Within r²SCAN+rVV10, P63/mmc Co(0001) on P41212 SiO2(101) is found to have a shortest nearest-neighbour distance across the interface of 1.97 angstrom and an interfacial dipole energy of -2.08 eV.